DFT results

ZnNiSi (P4/nmm) by r²SCAN => Allen-Dynes logarithmic average frequency ωln calculated with the r2SCAN functional 15.8 meV, London magnetic penetration depth of the defect-free crystal from r2SCAN 32 nm, r2SCAN superconducting coherence length in the clean limit 729 nm, relative width of the superconducting gap distribution on the Fermi surface (r2SCAN functional) 39 %, λ⟨ω²⟩ (r2SCAN) 231 meV², depairing current density Jd of the defect-free crystal 13 MA/cm²